Compound; Space group; Case; Theory; Remark; Result
Zn₄Au₄Ca₃; Immm, No. 71; -; r2SCAN; -; "mean Bader charge (Ca) 1.43 e; mean Bader charge (Au) -1.24 e; mean Bader charge (Zn) 0.17 e"
SiO2; C2221; -; r2SCAN; signs depend on the cell's orientation; "ions' part of the Pockels coefficient (r41) -0.06 pm/V; ions' part of the Pockels coefficient (r63) -0.03 pm/V; ions' part of the Pockels coefficient (r52) -0.01 pm/V"
Pr2Co2I; P63/mmc; -; r2SCAN+rVV10; -; "net moment without 4f moments 2.58 μB per formula unit; magnetisation without 4f moments 0.24 T; spin polarisation at Fermi level percent without 4f moments -40"
Bi₂TaTi; Cm, No. 8; -; r2SCAN+rVV10; -; formation energy -0.10 eV/atom
Al₃Cu₂Sc; P6/mmm, No. 191; -; r2SCAN; -; "shear modulus 81.6 GPa; Young's modulus 197 GPa; Poisson ratio 0.21; density 4.50 g/cm³; hydrostatic bulk modulus 111 GPa; universal anisotropy index 0.03"
La₄O; Pm3̄m, No. 221; -2.4% biaxial strain parallel to (110), zero out-of-plane strain; PBEsol; -; lowest optical phonon at the zone centre (negative if imaginary) 75.64 cm⁻¹
VIr4Fe3; I4/mmm; -; r2SCAN; "not the ground state; doubtful"; "density 15.18 g/cm³; mean distance to the nearest neighbour 2.620 Å; lattice constant a 3.940 Å; lattice constant c 13.92 Å; mean distance from the Fe site to its 12 nearest neighbours 2.680 Å"
AgSc₃S; Pnma, No. 62; -; r2SCAN; -; "unscreened plasma energy of free electrons 1.96 eV; least unscreened plasma energy over polarisations 1.01 eV; lowest plasmon 13.09 eV; plasmonic quality −ε1/ε2 at 633 nm 0.27; sunlight absorbed by an opaque piece 47 %; daylight through a 10 nm film 43 %"
Nd₇S₆Cl₉; P2/c, No. 13; (010) slab, 2 Cl termination above 2 Cl and 2 Cl; r2SCAN+rVV10; 4f levels left out; tensile surface stress averaged over directions 0.6 N/m
Zr₂LaF₁₁; Ibam, No. 72; -; r2SCAN; -; "highest phonon frequency 644 cm-1; highest longitudinal phonon frequency at gamma 643 cm-1; mean phonon frequency 266 cm-1; Debye temperature of the mean phonon frequency 511 K; widest phonon gap 74 cm-1; zero point energy 49.5 meV/atom"
amorphous In₀.₂₈Zn₀.₂₈Ga₀.₂₆Al₀.₁₈Ox; -; -; r2SCAN with HSE06's shift; a learned potential made the glass; refractive index at 633 nm 1.958
AlGaZnSc; Pmmm, No. 47; -; r2SCAN; -; resistivity at 300 K 8.5 μΩ cm
Mg2Ga5Al; Pbam; -; r2SCAN; -; "nearest neighbours (Ga–Al) 2.84 Å; nearest neighbours (Mg–Ga) 2.89 Å"
V₃MgO₉; C2/c, No. 15; -; HSE06; -; computed least direct gap 1.17 eV
SmRbSe₂; R3̄m, No. 166; -; r2SCAN+rVV10; -; "electrons per atom (filled shells, Rb 4p) 6.0; band centre from the valence band top (filled shells, Rb 4p) -10.38 eV; electrons per atom (filled shells, Sm 5d) 1.8; electrons per atom (filled shells, Se 4p) 4.9; band centre from the valence band top (filled shells, Se 4p) -1.42 eV"
Cu3(AsO4)2; P-1; -; r2SCAN; -; "electron density of states mass 6.4 m_e; effective density of conduction states at 300 K 4.1e+20 per cm³; distance to the next conduction band of its spin 0.00 eV; hole mass 5.0 m_e; hole density of states mass 9.6 m_e; effective density of valence states at 300 K 7.4e+20 per cm³"
ZrMgNa₂Se₄; P2/m, No. 10; +0.5% biaxial strain parallel to (010); PBEsol; -; lowest optical phonon at the zone centre (negative if imaginary) 47.95 cm⁻¹
RhZrLiGe; F4̄3m, No. 216; -; PET-MAD-S 1.6 (machine-learned potential); -; lowest optical phonon at the zone centre (negative if imaginary) 153.1 cm⁻¹
pyrite-type GeN2; Pa-3; electrons; HSE06+SOC; -; "highest power factor over relaxation time (300 K) 24 ×10¹⁰ W/(m K² s); highest power factor over relaxation time (600 K) 63 ×10¹⁰ W/(m K² s); highest power factor over relaxation time (900 K) 110 ×10¹⁰ W/(m K² s)"
cubic perovskite MgRbF₃; Pm3̄m, No. 221; -; r2SCAN; -; "energy above hull 0.0 meV/atom; cohesive energy 4.56 eV/atom; density 4.14 g/cm³"
Ga₅La₃O₁₂; Ia3̄d, No. 230; wavelength: 213, thickness: 1200, diameter: 40, bias: 3, gap: HSE06, bands: semilocal, shift: 0.72; a photodiode's simulation (drift-diffusion from r2SCAN and HSE06, with an input set by hand); with an input set by hand; "photodiode bandwidth 7.07 GHz; quantum efficiency at 213 nm 96 %; bandwidth-efficiency product 6.77 GHz; saturation current density 1902.3 A/cm²"
Fe₂Ta₂LaSr₃O₁₂; P1, No. 1; FM; PBEsol; -; "density of states within about 0.4 eV of the Fermi level 0.269 states/eV per atom; spin polarisation near the Fermi level -98.87 %; largest spin moment on one atom 3.711 μB"
Na2Ta4O11; R-3c; N on O's site, site 18e at 0.75 0 0.25; r2SCAN with HSE06 band edges; further charges may be stable; emission width at 300 K (electron capture at charge 0) 0.67 eV
K2CN2; C2/m; holes; HSE06+SOC; -; "Seebeck coefficient at 600 K (doping 1e+18 per cm³) 820 μV/K; Seebeck coefficient at 600 K (doping 1e+19 per cm³) 622 μV/K; Seebeck coefficient at 600 K (doping 1e+20 per cm³) 424 μV/K; Seebeck coefficient at 600 K (doping 1e+21 per cm³) 228 μV/K"